[DFT-PBE] MnCoP (#189): unit-cell volume = 101.6 Å³, number of formula units Z = 3, volume per atom = 11.29 Å³
[optB88-vdW] B1 scandium nitride: volume of the conventional unit cell (Z = 4) = 91.42 Å³
[PET-OMat-S (machine-learned potential)] SrIr2 (Fd-3m): unit-cell volume (Z = 8) = 465.8 Å³
[r2SCAN+U] K2PbUBr8 (P2/m): cell volume = 476.4 Å³, number of atoms in the cell = 12
[DFT-r2SCAN] SrAu4In2Al (#166): conventional cell volume (hexagonal axes) = 529.0 Å³, number of atoms in the cell = 24
[r2SCAN+D4] AgScSe2 (#166): volume of the unit cell (hexagonal axes) = 260.8 Å³, number of atoms in the cell = 12
[Stillinger-Weber (force field)] Hg6SSe2Te3 (P3m1): cell volume V (12 atoms) = 362.6 Å³, volume per atom = 30.22 Å³
[DFT-PBEsol] BaSr3H4P4 (#44): conventional cell volume = 531.9 Å³, number of formula units Z = 2